Computed values

Formula; Space group; Method; Shear modulus [GPa]; Elastic modulus [GPa]; ν; Theoretical density [g cm⁻³]; Hydrostatic bulk modulus [GPa]; Elastic anisotropy (universal index)
YAu6Si2; P4/mmm, #123; DFT-r2SCAN; 24.5; 69.1; 0.41; 13.6; 128; 1.7
Sr4Ru2O9; P321, #150; DFT-r2SCAN; 48.1; 123; 0.28; 5.30; 94.0; 0.08
Ta4GeSiC2; P-6m2, #187; DFT-r2SCAN; 116; 298; 0.28; 12.6; 229; 1.2
TaCo2Ir; P4/mmm, #123; DFT-r2SCAN; 131; 337; 0.29; 15.7; 258; 1.2
Nb6NiIr; Pm-3; DFT-r2SCAN; 94.5; 247; 0.31; 10.1; 213; 0.60
Zr6NbIn; Pm-3, #200; DFT-r2SCAN; 32.4; 87.8; 0.36; 7.06; 101; 0.07
C28H32CdN2O4P2S4; P-1, #2; r²SCAN+rVV10; 5.0; 13.0; 0.30; 1.62; 8.1; 4.1
Zr3Rh2; P4/mmm; DFT-r2SCAN; 44.4; 121; 0.36; 8.52; 146; 0.03
SrNiCu2Ga4; R-3m, #166; DFT-r2SCAN; 37.6; 97.3; 0.30; 6.68; 77.1; 2.2